Simulation summary

[HSE06 hybrid DFT] NiGeO3 (C2/m), temperature: 300: relative weight of the four-phonon channel in the scattering of phonons that carry heat, from HSE06-based Boltzmann transport at 300 K = 4.6 %, thermal-conductivity-weighted median phonon mean free path at 300 K from HSE06 BTE calculations = 83.2 nm